Calculated properties

Q: What does DFT (r2SCAN) give for Fe3N2 (space group Pnma, orthorhombic)?
A: The formation energy is 0.1 eV/atom.

Q: What does DFT-PBEsol give for TiCuS2 (space group P-3m1, trigonal)?
A: The formation energy is -1.0 eV/atom.

Task: estimate the r2SCAN+U result for V4Li5O9 (space group Cm, monoclinic).
Answer: formation energy -2.5 eV/atom

Q: What does hybrid DFT (HSE06) give for Cd2BaAs2 (space group I4/mmm, tetragonal)?
A: The formation energy is -0.7 eV/atom.

Q: What does DFT (r2SCAN) give for CaMgTe2O6 (space group P2_1/c, monoclinic)?
A: The formation energy is -2.0 eV/atom.

Q: What does DFT-PBE give for NiNb4P (space group P4/mcc, tetragonal)?
A: The formation energy is -0.5 eV/atom.

Task: estimate the r2SCAN+rVV10 result for CuY2Te3Cl (space group P3m1, trigonal).
Answer: formation energy -1.4 eV/atom

Experiment gives PtK2Cl4 (P4/mmm) a formation enthalpy of -1068 kJ/mol, or -1.581 eV/atom (298 K).
Task: estimate the DFT-PBE result for PtK2Cl4 (space group P4/mmm, tetragonal).
Answer: formation energy -1.4 eV/atom

Task: estimate the DFT (r2SCAN) result for Co3Se2S (space group Cmme, orthorhombic).
Answer: formation energy -0.3 eV/atom

Q: What does DFT (r2SCAN) give for NaIF4 (space group I4/mcm)?
A: The formation energy is -2.0 eV/atom.

Q: What does PET-MAD-S 1.6 (machine-learned potential) give for Ga2AlP3 (space group P3m1)?
A: The formation energy is -0.6 eV/atom.

Task: estimate the HSE06+D3 result for K5NO6H4 (space group P1, triclinic).
Answer: formation energy -1.3 eV/atom